With revPBE+D3(BJ), we obtain for Na4BrCl3 (Pm-3m) a unit-cell volume of 182.9 Å³ and a number of formula units Z of 1.
Calculations on ZnNiB2O5 (P-1) with DFT-PBEsol yield a volume of the unit cell of 168.7 Å³, a number of atoms in the cell of 18 and a volume per atom of 9.370 Å³.
With DFT-r2SCAN, we obtain for Cs3KIrSi22 (P42/mmc) a unit cell volume of 1135 Å³ and a number of atoms in the cell of 54.
With PET-OMat-S (machine-learned potential), we obtain for MgAgGaSe2S (P1) a conventional cell volume (Z = 2) of 299.5 Å³.
Calculations on HfZrCu2 (P4mm) with r2SCAN+SOC yield a unit-cell volume of 67.92 Å³, a number of formula units Z of 1 and a volume per atom of 16.98 Å³.
Calculations on Sc2Se2O6ClF (Pm) with SevenNet-l3i5+D3(BJ) (machine-learned potential) yield a volume of the conventional unit cell of 198.1 Å³ and a number of atoms in the cell of 12.
Calculations on Nd2ThC3 (P-3m1) with DFT-r2SCAN yield a volume of the conventional unit cell (Z = 1) of 114.0 Å³.
With DFT-PBEsol, we obtain for ZrSiSe (P4/nmm) a cell volume of 107.9 Å³, a number of atoms in the cell of 6 and a volume per atom of 17.98 Å³.
With DFT-HSE06, we obtain for Sn4GeSe6 (C2/m) a volume of the unit cell of 585.2 Å³ and a number of formula units Z of 2.
Calculations on LaFe2BiO6 (R-3) with DFT-r2SCAN (remark: not the ground state) yield a unit cell volume (hexagonal axes, 30 atoms) of 449.5 Å³.
With SevenNet-l3i5 (machine-learned potential), we obtain for Ba2AgAl2O6 (C2/m) a unit cell volume (Z = 2) of 391.3 Å³ and a volume per atom of 17.79 Å³.
With DFT-r2SCAN, we obtain for monoclinic ZrO2 (P21/c) a volume of the conventional unit cell of 141.9 Å³, a number of atoms in the cell of 12 and a volume per atom of 11.82 Å³.
Calculations on spinel ZnIn2S4 with DFT-r2SCAN yield a unit cell volume (56 atoms) of 1205 Å³.
Calculations on MgSiN2 (R-3m) with PET-MAD-S 1.6 (machine-learned potential) yield a volume of the conventional unit cell (hexagonal axes) of 154.4 Å³ and a number of atoms in the cell of 12.
With PET-OMat-S (machine-learned potential), we obtain for K2TaNbO6 (Fm-3m) a unit cell volume of 528.0 Å³ and a number of formula units Z of 4.
Calculations on V3Zn6Al2Ga (C2/m) with r2SCAN+SOC yield a volume of the conventional unit cell of 329.1 Å³ and a number of formula units Z of 2.
With DFT (LDA), we obtain for Y2S3 (P-3m1) a conventional cell volume (Z = 1) of 109.1 Å³.
With DFT (LDA), we obtain for CsNaPdI2Br4 (I-4m2) a cell volume V of 551.5 Å³ and a number of atoms in the cell of 18.
With DFT-PBEsol, we obtain for fluorite-type PtIn2 a cell volume (12 atoms) of 258.8 Å³.
Calculations on NbWCu2Al4 (C2) with PET-OMAD-S (machine-learned potential) yield a conventional cell volume (Z = 6) of 692.4 Å³ and a volume per atom of 14.42 Å³.
Calculations on CaTc2O8 (P-3m1) with PET-OMat-S+D3(BJ) (machine-learned potential) yield a conventional cell volume (Z = 1) of 170.9 Å³ and a volume per atom of 15.54 Å³.
Calculations on ZnAl2GeN4 (I-42m) with DFT-r2SCAN yield a unit cell volume of 174.2 Å³ and a number of atoms in the cell of 16.
With DFT-PBEsol, we obtain for Pb2HgTe3 (P-3m1) a volume of the unit cell of 187.4 Å³ and a number of atoms in the cell of 6.
Calculations on Hf2InC MAX phase with DFT-r2SCAN yield a unit cell volume of 140.6 Å³, a number of atoms in the cell of 8 and a volume per atom of 17.58 Å³.
Calculations on ordered Mg0.5Zn0.5O (Cm) with DFT-r2SCAN yield a volume of the unit cell (16 atoms) of 188.9 Å³.
With PET-OMAD-S (machine-learned potential), we obtain for ordered Zn0.25Hg0.75S (Cm) a unit cell volume (16 atoms) of 377.9 Å³.
Calculations on LiTlSe (P3m1) with r2SCAN+rVV10 yield a unit-cell volume (3 atoms) of 75.84 Å³ and a volume per atom of 25.28 Å³.
With MACE-MPA-0 (machine-learned potential), we obtain for SrLa2O4 (Cmcm) a cell volume of 491.9 Å³, a number of formula units Z of 4 and a volume per atom of 17.57 Å³.
With rVV10, we obtain for MgCu2-type ZrFe2 a unit cell volume of 351.4 Å³ and a number of atoms in the cell of 24.
Calculations on La2PtPdP2 (P-6m2) with MS2 yield a cell volume (6 atoms) of 124.5 Å³ and a volume per atom of 20.75 Å³.
Calculations on Zr4CoNi3Ge4 (I-42m) with DFT-r2SCAN yield a volume of the unit cell of 376.9 Å³, a number of atoms in the cell of 24 and a volume per atom of 15.71 Å³.
With DFT-r2SCAN, we obtain for KVO3 (Cmcm) a unit cell volume of 351.4 Å³ and a number of formula units Z of 4.